Calculated properties

| crystal | space group | theory | total spin moment per formula unit [μB] |
|---|---|---|---|
| Mn3Si | No. 139 | DFT (r2SCAN) | 1.09 |